{"formula": "half-Heusler ScNiBi", "sg": "F-43m", "case": "N on Bi's site, in the growth that favours it most", "xc": "r²SCAN with HSE06 band edges", "remark": "further charges may be stable", "formation energy (charge -3, Fermi level at VBM) [eV]": 5.28}
{"formula": "Sr2ZnO3", "sg": "Pnma", "case": "N(O), site 4c at 0.02 0.25 0.4, in the growth that favours it most", "xc": "r²SCAN with HSE06 band edges", "formation energy (charge 0, Fermi level at VBM) [eV]": 2.24, "formation energy (charge -1, Fermi level at VBM) [eV]": 4.49}